Simulation summary

Formula, Space group, Method, CIELAB lightness L*, CIELAB a*, CIELAB yellow-blue coordinate b*, Chroma (C*ab)
hexagonal V2WB6 (vanadium tungsten boride), P6/mmm, DFT (r2SCAN), 82, 4, 8, 9
tetragonal SrPd3Si (strontium palladium silicide), P4/nmm, DFT (r2SCAN), 80, -3, 9, 10
cubic intermetallic TiNbVSn, F-43m, DFT (r2SCAN), 77, 0.00, -7, 7
TaV2Ga2, C2/m, DFT (r2SCAN), 78, 1, 0.00, 1
orthorhombic HfAs2 (hafnium diarsenide), Pnma, DFT (r2SCAN), 76, -1, 0.00, 1
hexagonal intermetallic Mg3Pt3CuZn2, P-62m, DFT (r2SCAN), 83, -1, 9, 9
monoclinic La2Ni2Ge (lanthanum nickel germanide), C2/c, DFT (r2SCAN), 78, 1, -2, 2
rhombohedral Mg4ZrNb3N8 (magnesium zirconium niobium nitride), R-3m, DFT (r2SCAN), 50, -6, -22, 23